crystal & space group & method & shear modulus [GPa] & Young's modulus [GPa] & Poisson ratio & density [g/cm³] & hydrostatic bulk modulus [GPa] & universal anisotropy index \\
\hline
Ba5Al & C2/m, no. 12 & r²SCAN & 7.0 & 17.1 & 0.22 & 3.53 & 10.0 & 0.63 \\